Simulation summary

We ran PET-OMat-S (machine-learned potential) on TiCrN2 (R-3m) and found that its unit cell volume (hexagonal axes, Z = 3) is 109.6 Å³.

When YTiRuO6 (P21/c) is calculated with r2SCAN, the unit cell volume is 410.0 Å³ and the number of atoms in the cell is 36.

When Hf5CN4 (R-3m) is calculated with r2SCAN, the unit cell volume (hexagonal axes, Z = 3) is 350.5 Å³.

When TiWO5 (Amm2) is calculated with r2SCAN, the unit cell volume (14 atoms) is 182.0 Å³.

We ran PET-MAD-S 1.6 (machine-learned potential) on Al2O3 (C2/m) and found that its unit cell volume (Z = 6) is 272.7 Å³ and its volume per atom is 9.091 Å³.

We ran MACE-MPA-0+D3(BJ) (machine-learned potential) on Cu2InAlSSe3 (P1) and found that its unit cell volume is 176.0 Å³, its number of formula units Z is 1 and its volume per atom is 22.01 Å³.

When Y3NiZn2Al3 (P-62m) is calculated with vdW-DF3-opt1, the unit cell volume is 170.9 Å³ and the number of atoms in the cell is 9.

When Pt3GeSi2 (Cm) is calculated with r2SCAN, the unit cell volume (12 atoms) is 195.1 Å³.

We ran rev-vdW-DF2 on MoAsBr (P-6m2) and found that its unit cell volume (Z = 2) is 119.3 Å³ and its volume per atom is 19.89 Å³.

When scandium chloride (R-3) is calculated with optB88-vdW, the unit cell volume (hexagonal axes, 24 atoms) is 614.2 Å³ and the volume per atom is 25.59 Å³.

When Cs2RbScF6 (Fm-3m) is calculated with HSE06, the unit cell volume is 844.2 Å³ and the number of formula units Z is 4.

When Ca4NPTe (Cmcm) is calculated with r²SCAN+rVV10, the unit cell volume is 668.6 Å³, the number of atoms in the cell is 28 and the volume per atom is 23.88 Å³.